Q: What does PET-OMat-S (machine-learned potential) give for L12 Fe3Pt (Pm-3m)?
A: The cell volume is 52.23 Å³, the number of atoms in the cell is 4 and the volume per atom is 13.06 Å³.

Q: What does r2SCAN give for Sr₂CaInO (P4/mmm)?
A: The cell volume is 132.6 Å³, the number of formula units Z is 1 and the volume per atom is 26.52 Å³.

Q: What does PBEsol give for HfWO4 (P4/nmm)?
A: The cell volume (Z = 2) is 121.9 Å³ and the volume per atom is 10.16 Å³.

Q: What does PBEsol give for ZrCd₂ (Fd-3m)?
A: The cell volume (Z = 8) is 493.2 Å³.